compound	space group	method	result
Pt2VGa	I4/mmm	r²SCAN	unit cell volume 116.8 Å³; number of atoms in the cell 8
Ti$_2$TaCN$_2$	No. 44	GGA-PBEsol	volume of the unit cell (Z = 2) 119.0 Å³; volume per atom 9.916 Å³
Hf$_2$MoPd	No. 123	rev-vdW-DF2	cell volume V (4 atoms) 71.57 Å³; volume per atom 17.89 Å³
Li5Cd	P-62m	r²SCAN	cell volume 113.9 Å³; number of atoms in the cell 6
Ca$_2$Pt$_2$Sn	No. 71	GGA-PBEsol	cell volume 220.9 Å³; number of atoms in the cell 10
HfRhNiCu	No. 47	HSE	cell volume 55.52 Å³; number of atoms in the cell 4
Mn$_2$PCl	No. 99	rev-vdW-DF2	conventional cell volume 76.55 Å³; number of formula units Z 1
Pr2CuBi4	P-4m2	r2SCAN+rVV10	cell volume V 202.0 Å³; number of formula units Z 1
Pd$_4$ZnIn$_3$	No. 123	r²SCAN	unit cell volume 132.6 Å³; number of formula units Z 1
Yb$_3$AgHg$_2$Ge$_3$	No. 38	GGA-PBEsol	unit-cell volume (Z = 2) 377.1 Å³
MnPd5Sb	P4/mmm	MACE-MPA-0 (machine-learned potential)	unit-cell volume (Z = 1) 119.6 Å³; volume per atom 17.09 Å³
Ba$_2$GdInTe$_5$	No. 36	r²SCAN	volume of the unit cell (Z = 4) 1347 Å³